Calculated properties

[r²SCAN] Ba4Ag3Mn2O4S4 [Ibam] (remark: the magnetic order is undecided): net magnetic moment = 0.00 μB per formula unit